First-principles data

formula, symmetry, system, functional, remark, result
Ba2SnZn, "Fm-3m, cubic", -, r2SCAN, -, Ba 5d partial density of states at the Fermi level per eV per Ba atom 0.034; Zn 3d partial density of states at the Fermi level per eV per Zn atom 0.00; Sn 5s partial density of states at the Fermi level per eV per Sn atom 0.009; Sn 5p partial density of states at the Fermi level per eV per Sn atom 0.018
CdIn4Sb4S, R3m, -, PET-OMat-S (machine-learned potential), -, K_0 39 GPa
AgAlSiO4, I-4, electrons, HSE06 with spin–orbit coupling, -, maximum PF/τ at room temperature 2.8 ×10¹⁰ W/(m K² s); maximum PF/τ at 600 K 7.9 ×10¹⁰ W/(m K² s); maximum PF/τ at 900 K 14 ×10¹⁰ W/(m K² s)
YAgZn2, Cmcm, -, r2SCAN, -, imaginary dielectric function ε_2 (interband only) at 0.5 eV 81; imaginary dielectric function ε_2 (interband only) at 0.75 eV 44; imaginary dielectric function ε_2 (interband only) at 1 eV 32; imaginary dielectric function ε_2 (interband only) at 1.25 eV 23; imaginary dielectric function ε_2 (interband only) at 1.5 eV 19; imaginary dielectric function ε_2 (interband only) at 2 eV 12
OTiZr3, "Pm-3m, cubic", -, r2SCAN, -, nearest-neighbour Zr–O distance 2.24 Å; nearest-neighbour Zr–Ti distance 3.17 Å
Fe8Si2B3, Pmmn, -, r2SCAN, -, Fe 3d partial density of states at the Fermi level per eV per Fe atom 0.60; Si 3p partial density of states at the Fermi level per eV per Si atom 0.18; B 2p partial density of states at the Fermi level per eV per B atom 0.13
AgAu9Pd2, "P4/mmm, tetragonal", -, r2SCAN, -, shear modulus 23.5 GPa; modulus of elasticity in tension 66.9 GPa; lateral contraction ratio ν 0.43; D_calc 17 g/cm³; B 152 GPa; A^U 1.0
S4ZnZr6, "Cmcm, orthorhombic", -, r2SCAN, -, width of the hyperbolic energy window 0.00 eV; C* 6; L* 79; a* (CIE 1976 L*a*b*) -1; color coordinate b* 6; smallest eigenvalue of the plasma frequency tensor 1.65 eV
Ag3(SeO4)F, P-43m, -, r2SCAN, -, Frohlich constant for electrons 1.73; conduction-band polaron binding energy 60 meV; electron polaron mass 0.47 m₀; Frohlich coupling strength for holes 3.88; binding energy E_pol of a hole polaron 140 meV; h⁺ polaron eff. mass 4.2 m₀
ZrTi2VN4, R3m, -, PET-OMAD-S (machine-learned potential), -, Hill shear modulus 144.2 GPa; E_VRH 366.9 GPa; stiffness matrix element C11 446.7 GPa; stiffness matrix element C12 154.0 GPa; stiffness matrix element C13 203.1 GPa; stiffness matrix element C33 406.2 GPa
As5La3Ti, "P63/mcm, hexagonal", holes, r²SCAN with spin–orbit coupling, "The undoped crystal's own electrons and holes change the coefficient by 10 μV/K or more up to 10²¹ per cm³ at 300 K, up to 10²¹ at 600 K and up to 10²¹ at 900 K, and the second set's often at heavier doping and lower temperature too. Those values hang on the overlap, and on giving electrons and holes the same relaxation time. r2SCAN can close a real gap. HSE06 gives these bands no gap", "Seebeck coefficient (1e+18 cm⁻³ doping, 300 K) 14 μV/K; Seebeck coefficient (1e+19 cm⁻³ doping, 300 K) 14 μV/K; Seebeck coefficient (1e+20 cm⁻³ doping, 300 K) 14 μV/K; Seebeck coefficient (1e+21 cm⁻³ doping, 300 K) 9 μV/K"
AsCdPSr2, "Cmc21, orthorhombic", -, r²SCAN+rVV10 shifted to the HSE06 gap, -, RI at 589 nm (along a) 3.42; index of refraction along b at a wavelength of 589 nm 3.50; index of refraction for c-polarized light (589 nm) 3.49
CGeSiSn, "Cm, monoclinic", "In atom occupying a Ge lattice site (InGe) (site 1 of 3), 1 in 6", optB86b-vdW, doubtful: it includes the strain energy of another functional's geometry, substitutional energy 1.18 eV
Cs2TcI2Br4, I4/mmm, -, r²SCAN+rVV10, -, enthalpy of formation -1.24 eV/atom
Ag3AuS2, "R32, rhombohedral", -, r2SCAN, -, elastic constant C11 65.9 GPa; elastic constant C12 51.1 GPa; elastic constant C13 34.6 GPa; elastic constant C33 59.4 GPa; elastic constant C44 1.8 GPa; elastic constant C14 -1.3 GPa
AuCuIn2Pd2Zr2, "P-4m2, tetragonal", -, r2SCAN, -, avg. Bader vol. (Zr) 14.0 Å3; avg. Bader vol. (Pd) 20.3 Å3; avg. Bader vol. (Cu) 16.0 Å3; avg. Bader vol. (Au) 22.3 Å3; avg. Bader vol. (In) 18.0 Å3
2H-tungsten disulfide, -, Mo–N complex (MoW–NS), r2SCAN, -, acceptor level (0/−) above E_v 0.11 eV
Pd12Cu6Sb, R-3, -, r2SCAN, -, computed band-gap energy (incl. SOC) 0.00 eV
ClMoO4Yb, "P-1, triclinic", -, r2SCAN, -, Yb spin moment magnitude (with SOC) 0.84 μ_B; spin contribution to the total magnetic moment with SOC 0.91 μB per formula unit
HfIn2Pt12Zr, "I4/mmm, tetragonal", +4.5% biaxial strain in the (110) plane, r2SCAN, -, out-of-plane strain normal to (110) -5.320 %
orthorhombic HfSi(110)/tetragonal Ga2AsP(001) [zincblende (100)], -, -, r²SCAN+rVV10 with HSE06 band edges, this method failed a lab check: a barrier's change between two metals on one substrate, electron injection barrier 1.16 eV; hole injection barrier 0.60 eV
AgMg2AlTe4, I-42m, electrons, HSE06 with spin–orbit coupling, -, "Seebeck coefficient (1e+18 cm⁻³ doping, 900 K) -446 μV/K; Seebeck coefficient (1e+19 cm⁻³ doping, 900 K) -261 μV/K; Seebeck coefficient (1e+20 cm⁻³ doping, 900 K) -155 μV/K"
Au3Mn, "P63/mmc, hexagonal", -, r2SCAN, -, g(E_F) 0.36 per eV per atom
AgZnPO4 (silver zinc phosphate), "P21, monoclinic", -, r2SCAN, -, hull distance 9 meV/atom; E_coh 4.52 eV/atom; D_calc 4.81 g/cm³
In3Lu5O, "I4/mcm, tetragonal", -, r2SCAN, -, energy of the highest-frequency phonon mode 52 meV
CsRbSe2SnTe, "C2/m, monoclinic", -, r²SCAN+rVV10, -, computed band-gap energy 1.79 eV
Li2NiO4Ti, "P2/m, monoclinic", -, r²SCAN+U, -, Néel temperature 18 K; mean-field estimate of the ordering temperature 37 K; paramagnetic Curie–Weiss temperature 5.9 K; energy span of the magnon dispersion 16 meV; max. magnon speed 3.0 km s⁻¹; lowest spin-wave speed c_min 0.16 km s⁻¹
interstitial Cu at the Ge/Si(001) interface, -, 0.84×10¹⁴ per cm², r2SCAN, another sort of site lies lower, segregation energy from bulk Si 0.05 eV; segregation energy from bulk Ge -0.52 eV
FeS2Ti6, "P-62m, hexagonal", -, r2SCAN, -, electric field gradient V_zz at Fe 8.57 ×10²¹ V/m²; Fe-site field-gradient asymmetry parameter 0.00; electric field gradient V_zz at S -2.44 ×10²¹ V/m²; S-site field-gradient asymmetry parameter 0.00; abs(C_Q) for S 4.09 MHz; max. NQR freq. (S) 2.05 MHz
Ce6Mg23P, "Fm-3m, cubic", -, r2SCAN, -, avg. Bader vol. (Ce) 28.3 Å3; avg. Bader vol. (Mg) 24.7 Å3; avg. Bader vol. (P) 30.3 Å3
GaRhTa, "P63/mmc, hexagonal", -, r2SCAN, -, spectral width of the hyperbolic regime 0.00 eV; average interband ε₂ between 800 and 2500 nm 30
AgLa6Pd, "I4/mmm, tetragonal", -, r2SCAN, -, avg. Bader vol. (La) 32.4 Å3; avg. Bader vol. (Pd) 31.7 Å3; avg. Bader vol. (Ag) 30.1 Å3